According to r2SCAN+rVV10, a (101)-oriented BaMnSbF surface in P4/nmm (terminated by Sb over MnF) has an atom-projected moment m of the Mn atoms closest to the surface of 4.16 Bohr magnetons.
According to r2SCAN+U+rVV10, a (112̄0)-oriented CsMnI₃ surface in P6₃/mmc (terminated by a half-occupied layer of CsMnI over 2 I) has an atom-projected moment m of the Mn atoms closest to the surface of 4.46 Bohr magnetons.